formula  space group  case  theory  energy relative to the Cm order with 71% unlike pairs [meV/atom]
AgCdInSe3  Cm  Cm order with 57% unlike pairs  r2SCAN  5.314